First-principles data

holmium tungsten boride Ho3W2B10 [P2/m, no. 10]; PBE; atomic volume 10.9 A^3/atom